r²SCAN+rVV10 predicts that BaDyLiTe₃ [Cmcm] has a unit-cell volume of 764.2 Å³, a number of formula units Z of 4 and a volume per atom of 31.84 Å³.
GGA-PBEsol gives HO₃RbS [P-1] a unit cell volume of 178.5 Å³ and a number of atoms in the cell of 12.
r2SCAN meta-GGA predicts that BrCLa₂N₃ [Cmmm] has a unit-cell volume of 526.4 Å³ and a number of atoms in the cell of 28.
MACE-MPA-0 (machine-learned potential) predicts that Co₄Si₅V [P3m1] has a cell volume V (10 atoms) of 130.6 Å³ and a volume per atom of 13.06 Å³.